TiSnO₄ (I-4m2) was studied in GGA-PBEsol, where its unit cell volume (Z = 2) equals 151.9 Å³.

Within r²SCAN, LaPtRhGe2 (P4/nmm) is found to have a unit cell volume (Z = 2) of 190.0 Å³ and a volume per atom of 19.00 Å³.

Within r2SCANh, Zn₃P₂S₈ (P-4n2) is found to have a unit cell volume (Z = 2) of 558.0 Å³ and a volume per atom of 21.46 Å³.

Within BLYP, Sr₂CaAl₃ (P4/mmm) is found to have a unit cell volume (6 atoms) of 187.0 Å³.